Values from experiment

Experiments find that ZrZn2 (polycrystal, annealed sputtered material, possible ZrZn3 second phase) has a Sommerfeld coefficient of 39.9 mJ/(mol K²).

Experiment gives CeSi1.85 a Sommerfeld coefficient of 234 mJ/(mol K²).

Experiments find that CeCo3B2 has a Sommerfeld coefficient of 9.72 mJ/(mol K²).

Experiment gives UGaRu (P-62m, Fe2P type) a Sommerfeld coefficient of 51.9 mJ/(mol K²).

Experiment gives Ti0.1V0.9 (Im-3m, bcc) a Sommerfeld coefficient of 10.2 mJ/(mol K²).

Experiments find that YbRh2Si2 (zero field, low-temperature limit) has a Sommerfeld coefficient of 1700 mJ/(mol K²).

Experiment gives Cu (data below 1 K) a Sommerfeld coefficient of 0.72 mJ/(mol K²).

Experiments find that CeB6 (heavy-fermion value below 0.5 K, unchanged between zero field and 36 kOe) has a Sommerfeld coefficient of 300.3 mJ/(mol K²).

Experiment gives CeIn3 (Pm-3m, AuCu3 type, low-temperature value, ordered state) a Sommerfeld coefficient of 140 mJ/(mol K²).

Experiments find that CeCu2Si2 (approximate, just above Tc) has a Sommerfeld coefficient of 1000 mJ/(mol K²).

Experiments find that Sc0.759In0.241 (P63/mmc, DO19, total at zero field, including spin-fluctuation enhancement) has a Sommerfeld coefficient of 23.7 mJ/(mol K²).

Experiment gives Ti3SiC2 (MAX phase) a Sommerfeld coefficient of 6.42 mJ/(mol K²).

Experiment gives Fe (bcc) a Sommerfeld coefficient of 5 mJ/(mol K²).

Experiments find that PdH0.88 (approximate, 1.2 to 4.2 K) has a Sommerfeld coefficient of 1.5 mJ/(mol K²).

Experiment gives TiSi2 (face-centred orthorhombic) a Sommerfeld coefficient of 3.36 mJ/(mol K²).

Experiments find that In (tetragonal) has a Sommerfeld coefficient of 1.76 mJ/(mol K²).